First-principles data

Within DFT (PBEsol), NiCu [Pmma] (using the PtCu cell parameters) is found to have a magnetic moment of 0.17 Bohr magnetons per atom.

Within r²SCAN+rVV10, Fr2NbAtBr5 [I4mm] is found to have a V/N of 37.4 Å3/atom.

Within r2SCAN meta-GGA, Y₂ZrN₃ [I4/mmm] is found to have an average Bader volume of Y of 12.7 Å3, an average Bader volume of Zr of 12.2 Å3 and an average Bader volume of N of 14.8 Å3.

N-type carriers in Ag₄Hg₃Sn₂Se₉ [P1] was studied in r²SCAN+SOC (remark: The undoped crystal's own electrons and holes change the coefficient by 10 μV/K or more up to 10¹⁸ per cm³ at 900 K, and the second set's often at heavier doping and lower temperature too. Those values hang on the gap, and on giving electrons and holes the same relaxation time. r2SCAN usually makes a gap too narrow. HSE06 gives these bands a gap of 0.95 eV), where its maximum S²σ/τ at 300 K equals 1.5 ×10¹⁰ W/(m K² s), its maximum S²σ/τ at 600 K equals 4.0 ×10¹⁰ W/(m K² s) and its maximum S²σ/τ at 900 K equals 7.3 ×10¹⁰ W/(m K² s).